Simulation summary

| crystal | space group | functional | result |
|---|---|---|---|
| orthorhombic AuSmAs2 | Cmce, orthorhombic | r²SCAN | states at the Fermi level per eV per atom of its element (Sm 5d) 0.10; states at the Fermi level per eV per atom of its element (Au 5d) 0.041; states at the Fermi level per eV per atom of its element (As 4s) 0.019; states at the Fermi level per eV per atom of its element (As 4p) 0.19 |
| Hf3Ir2In3 | P-62m | r²SCAN | states at the Fermi level per eV per atom of its element (Hf 5d) 0.31; states at the Fermi level per eV per atom of its element (Ir 5d) 0.38; states at the Fermi level per eV per atom of its element (In 5s) 0.023; states at the Fermi level per eV per atom of its element (In 5p) 0.14 |